First-principles data

crystal  space group  case  method  result
orthorhombic ScNbAs  Fmmm  -  PBEsol+DMFT  electronic heat capacity coefficient 4.581 mJ/(mol K²)
tetragonal CoAg2Cu2  I4/mmm  biaxially strained by +2% in the (001) plane, cell otherwise fixed  PBEsol+DMFT  electronic heat capacity coefficient 57.55 mJ/(mol K²)
hexagonal Ti4AlGeC2  P-6m2  -  r²SCAN  E_above_hull 17 meV/atom; cohesion energy 6.02 eV atom⁻¹; total DOS at the Fermi energy 0.38 per eV per atom; bare electronic specific heat coefficient γ 7.12 mJ/(mol K²); ρ_calc 4.82 g/cm³
YTiCu  P4/nmm  on the lattice of YScCu  PBEsol+DMFT  electronic heat capacity coefficient 9.357 mJ/(mol K²)
orthorhombic Na2AuAs  Cmcm  -  r²SCAN, harmonic, at constant volume  harmonic vibrational heat capacity at 298 K calculated with r2SCAN 96.4 J/(mol K)
orthorhombic CoAu5  Cmmm  at the lattice parameters of CoPt5  PBEsol+DMFT  electronic heat capacity coefficient 104.52 mJ/(mol K²)
monoclinic Ca2Al5F19  C2/m  -  r²SCAN, harmonic  edge wavenumber ratio ν_high/ν_low for the first gap in the r2SCAN lattice vibration spectrum (1 in the absence of a gap) 1; ZPVE (r²SCAN) 66.0 meV/atom; lattice vibrational entropy (r2SCAN, T = 298 K) 486 J/(mol K)
tetragonal Y2Pd2Au  P4/mbm  (100) surface plane, 3.7 Å thick layer  PBEsol+DMFT  electronic heat capacity coefficient 10.850 mJ/(mol K²)